Calculated properties

| Formula | Symmetry | Case | Functional | Result |
|---|---|---|---|---|
| 2H-silver aluminum oxide | - | +3.6% shear strain between [11-20] and [1-100] | WC | energy relative to the unstrained structure 4.916 meV per atom; shear stress σ_s 3.947 GPa |
| TaV₂Si₆ | C222 | on the lattice of TaNb2Si6 | HISS | calculated E_g 0.00 eV |
| (100)-oriented β-tungsten diphosphide surface | - | outermost layer half a plane of WP₂, subsurface WP₂ | r2SCAN | perpendicular relaxation of the outermost tungsten atoms away from the slab's central plane -0.22 Å |
| LuScV₂O₈ | I-4m2 | - | MACE-MPA-0 (machine-learned potential) | softest optical mode frequency at q = 0 (negative if unstable) 102.0 cm^-1 |